Task: estimate the SevenNet-0+D3(BJ) (machine-learned potential) result for Al4TeSe2S (P3m1).
Answer: volume of the unit cell (8 atoms) 200.9 Å³

Task: estimate the PET-OMAD-S (machine-learned potential) result for Hf2S (P63/mmc).
Answer: volume of the unit cell 113.3 Å³ and number of formula units Z 2

Q: What does SevenNet-l3i5+D3(BJ) (machine-learned potential) give for SrMg3O4 (Pm-3m)?
A: The volume of the unit cell (8 atoms) is 95.13 Å³.

Task: estimate the PBE+D3(BJ) result for Ga2AlSb3 (P3m1).
Answer: volume of the unit cell (6 atoms) 173.2 Å³

Q: What does PBEsol give for InGaAlP3 (Cm)?
A: The volume of the unit cell is 262.0 Å³ and the number of atoms in the cell is 12.

Q: What does MACE-MPA-0 (machine-learned potential) give for Sb3O4I (P4/mmm)?
A: The volume of the unit cell (Z = 1) is 144.7 Å³.

Q: What does PBEsol give for K2ZnSe2 (Immm)?
A: The volume of the unit cell (10 atoms) is 276.1 Å³ and the volume per atom is 27.61 Å³.

Task: estimate the PBE result for In4AlAs2Sb3 (R3m).
Answer: volume of the unit cell (hexagonal axes) 972.7 Å³ and number of formula units Z 3